Formula	Space group	Case	Method	Remark	Result
ZrS3	P2_1/m, #11	N replacing S, reduced coordinates (0.63, 0.25, 0.83), position 2e	r²SCAN+rVV10 with HSE06 band edges	-	(2+/1+) level's depth below the conduction band minimum 1.87 eV; (1+/0) level relative to the valence band maximum 0.59 eV; (1+/0) level's depth below the conduction band minimum 1.40 eV; (0/1-) level relative to the valence band maximum 1.25 eV; (0/1-) level's depth below the conduction band minimum 0.73 eV
Rb2MoO2F4	Ama2, #40	vanadium replacing Mo	r²SCAN with HSE06 band edges	-	(1+/0) level's depth below the conduction band minimum 3.35 eV; (0/1-) level relative to the valence band maximum 2.37 eV; (0/1-) level's depth below the conduction band minimum 2.74 eV
SrZnF4	I41/a	O on F's site	r²SCAN with HSE06 band edges	-	(2+/1+) level's depth below the conduction band minimum 6.52 eV; (1+/0) level relative to the valence band maximum 1.78 eV; (1+/0) level's depth below the conduction band minimum 5.82 eV; (0/1-) level relative to the valence band maximum 3.52 eV; (0/1-) level's depth below the conduction band minimum 4.08 eV
ilmenite-type MgGeO3	R-3	Fe on Mg's site	r²SCAN with HSE06 band edges	-	(3+/2+) level's depth below the conduction band minimum 5.14 eV; (2+/1+) level relative to the valence band maximum 0.93 eV; (2+/1+) level's depth below the conduction band minimum 5.01 eV; (1+/0) level relative to the valence band maximum 3.48 eV; (1+/0) level's depth below the conduction band minimum 2.45 eV
rutile TiO2	-	Ir replacing Ti	r²SCAN with HSE06 band edges	further charges may be stable	(3+/2+) level's depth below the conduction band minimum 2.82 eV; (2+/1+) level relative to the valence band maximum 1.03 eV; (2+/1+) level's depth below the conduction band minimum 2.36 eV
C7H7NO6Sr	P-1, #2	missing N atom	HSE06	-	(1+/0) level's depth below the conduction band minimum 4.36 eV; (0/1-) level relative to the valence band maximum 2.89 eV; (0/1-) level's depth below the conduction band minimum 1.87 eV
Rb2ThF6	P-62m	La on Th's site	r²SCAN with HSE06 band edges	-	(1+/0) level's depth below the conduction band minimum 8.29 eV; (0/1-) level relative to the valence band maximum 1.43 eV; (0/1-) level's depth below the conduction band minimum 7.30 eV
tetragonal SrTiO3	I4/mcm, #140	Al replacing Ti	r²SCAN with HSE06 band edges	By its imaginary polar vibration the perfect crystal would distort at 0 K, and these numbers are for the undistorted form	(1+/1-) level's depth below the conduction band minimum 2.94 eV
thortveitite-type In2Si2O7	-	N replacing O, 8j, frac. coords. 0.23 0.16 0.22	r²SCAN with HSE06 band edges	further charges may be stable	(3+/2+) level's depth below the conduction band minimum 3.77 eV; (2+/0) level relative to the valence band maximum 1.25 eV; (2+/0) level's depth below the conduction band minimum 3.47 eV; (0/1-) level relative to the valence band maximum 2.91 eV; (0/1-) level's depth below the conduction band minimum 1.80 eV
ZnInGaO4	R3m, #160	Sn replacing Ga	r²SCAN with HSE06 band edges	further charges may be stable	(1+/0) level's depth below the conduction band minimum 0.03 eV
K6Si2O7	P21/c	Si vacancy	HSE06	-	(2+/1+) level's depth below the conduction band minimum 4.94 eV; (1+/0) level relative to the valence band maximum 1.19 eV; (1+/0) level's depth below the conduction band minimum 4.06 eV; (0/1-) level relative to the valence band maximum 3.32 eV; (0/1-) level's depth below the conduction band minimum 1.94 eV
scheelite-type KTcO4	I4_1/a, #88	N replacing O	r²SCAN with HSE06 band edges	-	(3+/2+) level's depth below the conduction band minimum 4.67 eV; (2+/1+) level relative to the valence band maximum 1.53 eV; (2+/1+) level's depth below the conduction band minimum 3.24 eV; (0/1-) level relative to the valence band maximum 3.40 eV; (0/1-) level's depth below the conduction band minimum 1.37 eV
Si5O(PO4)6	R-3	interstitial Si	r²SCAN with HSE06 band edges	-	(4+/2+) level's depth below the conduction band minimum 7.38 eV; (2+/0) level relative to the valence band maximum 3.98 eV; (2+/0) level's depth below the conduction band minimum 3.87 eV; (0/1-) level relative to the valence band maximum 5.99 eV; (0/1-) level's depth below the conduction band minimum 1.85 eV
Rb5LiO2Te	P4/mmm, #123	O on the Te site	r²SCAN+rVV10 with HSE06 band edges	-	(1+/0) level's depth below the conduction band minimum 1.42 eV
zircon-type YVO4	-	vanadium self-interstitial	DD-RSH-CAM	further charges may be stable	(4+/3+) level's depth below the conduction band minimum 5.08 eV; (3+/1+) level's depth below the conduction band minimum 3.53 eV